Simulation summary

compound, space group, theory, heat of formation [eV per atom]
F6 La1 Na1 Tl2, "I4/m, no. 87", r²SCAN, -3.04